At the HSE06 level, LaF$_{3}$(10-10) surface (P6$_{3}$cm, hexagonal) (top layer F, then LaF, F and LaF$_{3}$, from the bulk band edges) shows a surface electron affinity χ of -0.60 eV. According to r2SCAN+SOC, electrons in WSeS (P-6m2) (remark: The undoped crystal's own electrons and holes change the coefficient by 10 μV/K or more up to 10¹⁹ per cm³ at 900 K, and the second set's often at heavier doping and lower temperature too. Those values hang on the gap, and on giving electrons and holes the same relaxation time. r2SCAN usually makes a gap too narrow. HSE06 gives these bands a gap of 0.98 eV) has a maximum PF/τ at 300 K of 8.5 ×10¹⁰ W/(m K² s), a maximum PF/τ at 600 K of 23 ×10¹⁰ W/(m K² s) and a maximum PF/τ at 900 K of 40 ×10¹⁰ W/(m K² s). At the r2SCAN+U level, CuCo2F9 (C2) shows an elastic constant C$_{46}$ of 44.3 GPa. According to r2SCAN, MgPtAuIn (F-43m, cubic) has a wavelength of the reflectance dip of 650 nm and a reflectance at the local minimum of the reflection spectrum of 59 %. According to r2SCAN with HSE06 band edges, the point defect H$_{\mathrm{i}}$ in AlSiP (P3m1, trigonal) (growth conditions giving the lowest defect formation energy) has a formation energy with the Fermi level at midgap of 1.28 eV. According to r2SCAN+U, Cu2NiGeO4 (Fmm2) has an average Bader volume of Cu of 12.6 Å3, an average Bader volume of Ni of 10.9 Å3, an average Bader volume of Ge of 7.7 Å3 and an average Bader volume of O of 12.2 Å3. According to r2SCAN, SrZn$_{7}$Al$_{5}$ (Imm2, orthorhombic) has a wavelength of the reflectance dip of 500 nm and a reflectance at the local minimum of the reflection spectrum of 75 %. According to r2SCAN, the GaSb (001)–WC interface has a specific interface energy γ$_{i}$ of 2.53 J/m2.